Task: estimate the r²SCAN result for triclinic Ca₄MgSn₅F₃₀ (#2).
Answer: energy separation to the next conduction band at the CBM 1.07 eV, minimum splitting between the top two valence bands near the VBM 0.00 eV, hole effective mass in the lightest direction 12.55 m0, splitting between the spin-up and spin-down valence band maxima 0.00 eV and VB1–VB2 splitting at the VBM 0.02 eV